Computed values

Compound  Space group  Functional  Remark  Result
CrGa2Se4  P-3m1  PBEsol  -  magnetic moment per formula unit 3.75 μB
AlNiCo  #107  BEEF-vdW  another spin order may be lower  net magnetic moment 1.25 μB/formula unit